We ran r²SCAN on Hf₂Ni₂AlBi (space group I4̄2d) (remark: signs depend on the cell's orientation) and found that its piezoelectric constant d14 is -1.0 pC/N and its piezoelectric constant d36 is -0.1 pC/N.
We ran r²SCAN and HSE06 on Cu2AsPO7 (space group Cm) (remark: signs depend on the cell's orientation) and found that its piezoelectric constant d31 is 6.7 pC/N, its piezoelectric constant d32 is 1.9 pC/N, its piezoelectric constant d33 is -3.7 pC/N and its piezoelectric constant d35 is -0.7 pC/N.
We ran r²SCAN on kesterite Ag₂ZnGeS₄ (remark: signs depend on the cell's orientation) and found that its piezoelectric constant d14 is 16.6 pC/N, its piezoelectric constant d15 is -1.2 pC/N, its piezoelectric constant d31 is -1.1 pC/N and its piezoelectric constant d36 is 4.9 pC/N.
When Ba2YInSe5 (space group Cmc21) is calculated with r²SCAN+rVV10 and r²SCAN (remark: signs depend on the cell's orientation), the piezoelectric constant d15 is 1.5 pC/N, the piezoelectric constant d24 is 6.2 pC/N, the piezoelectric constant d31 is -0.9 pC/N, the piezoelectric constant d32 is 6.0 pC/N and the piezoelectric constant d33 is -1.4 pC/N.
We ran r²SCAN+U and HSE06 on Ca₂MnVO₇ (space group Cm) (remark: signs depend on the cell's orientation) and found that its piezoelectric constant d31 is -1.1 pC/N, its piezoelectric constant d32 is 1.2 pC/N, its piezoelectric constant d33 is 0.2 pC/N and its piezoelectric constant d35 is -1.5 pC/N.
When ZnSnSbP (space group Cc) is calculated with r²SCAN+rVV10 and r²SCAN (remark: signs depend on the cell's orientation), the piezoelectric constant d31 is 0.8 pC/N, the piezoelectric constant d32 is -0.5 pC/N, the piezoelectric constant d33 is -0.2 pC/N and the piezoelectric constant d35 is -0.5 pC/N.